Zr6C3ON2 (space group C2/m)
functional: r²SCAN
cell volume per atom: 12.6 Å³ per atom